First-principles data

When MoFeO₄Cl [P4/nmm] is calculated with r2SCAN+U, the abs(C_Q) for Cl is 24.5 MHz and the highest-frequency Cl NQR line is 12.3 MHz.
When Y4PdZn2Al [R-3m] is calculated with r²SCAN, the abs(C_Q) for Zn is 1.14 MHz, the highest-frequency Zn NQR line is 0.341 MHz, the EFG tensor eigenvalue V_zz for Al is -0.55 ×10²¹ V/m², the Al-site field-gradient asymmetry parameter is 0.00, the abs(C_Q) for Al is 1.96 MHz and the highest-frequency Al NQR line is 0.588 MHz.
We ran r²SCAN on Mo₃Hf₃AsP₂ [P-62m] and found that its abs(C_Q) for Mo is 2.35 MHz, its highest-frequency Mo NQR line is 0.664 MHz, its EFG tensor eigenvalue V_zz for As is -2.79 ×10²¹ V/m², its As-site field-gradient asymmetry parameter is 0.00, its abs(C_Q) for As is 21.0 MHz and its highest-frequency As NQR line is 10.5 MHz.
When Ni₅Mg₂B₂As [P4/mbm] is calculated with r²SCAN, the abs(C_Q) for B is 0.515 MHz, the highest-frequency B NQR line is 0.265 MHz, the EFG tensor eigenvalue V_zz for As is 5.87 ×10²¹ V/m², the As-site field-gradient asymmetry parameter is 0.00, the abs(C_Q) for As is 44.1 MHz and the highest-frequency As NQR line is 22.1 MHz.
When LaLi₃Se₃ [R-3] is calculated with r²SCAN, the abs(C_Q) for La is 13.7 MHz, the highest-frequency La NQR line is 2.94 MHz, the EFG tensor eigenvalue V_zz for Se is 3.16 ×10²¹ V/m² and the Se-site field-gradient asymmetry parameter is 0.29.
We ran r2SCAN+rVV10 on HfCu₂Cs₂Se₄ [C222] and found that its abs(C_Q) for Hf is 760 MHz, its highest-frequency Hf NQR line is 163 MHz, its EFG tensor eigenvalue V_zz for Se is 11.9 ×10²¹ V/m² and its Se-site field-gradient asymmetry parameter is 0.68.
When Cu₂CmO₄ [I4₁/a] is calculated with r2SCAN+U, the abs(C_Q) for O is 6.00 MHz and the highest-frequency O NQR line is 1.69 MHz.
We ran r2SCAN+rVV10 on HfCuSr₂Se₅ [Cmc2₁] and found that its abs(C_Q) for Hf is 979 MHz and its highest-frequency Hf NQR line is 209 MHz.
We ran r2SCAN+rVV10 on ReNClF₅ [P2₁/m] and found that its abs(C_Q) for N is 1.55 MHz, its highest-frequency N NQR line is 1.17 MHz, its EFG tensor eigenvalue V_zz for Cl is 46.6 ×10²¹ V/m², its Cl-site field-gradient asymmetry parameter is 0.02, its abs(C_Q) for Cl is 92.1 MHz and its highest-frequency Cl NQR line is 46.0 MHz.
We ran r2SCAN+U on MnLiO₂ [Pmmn] and found that its abs(C_Q) for Mn is 9.19 MHz and its highest-frequency Mn NQR line is 2.62 MHz.
We ran r2SCAN+U on K₂Co(SO₄)₂·6H₂O Tutton's salt and found that its abs(C_Q) for Co is 107 MHz, its highest-frequency Co NQR line is 22.4 MHz, its EFG tensor eigenvalue V_zz for S is -0.77 ×10²¹ V/m², its S-site field-gradient asymmetry parameter is 0.50, its abs(C_Q) for S is 1.30 MHz and its highest-frequency S NQR line is 0.674 MHz.
We ran r²SCAN on Ca4RuO6 [R-3c] and found that its abs(C_Q) for O is 3.66 MHz and its highest-frequency O NQR line is 1.05 MHz.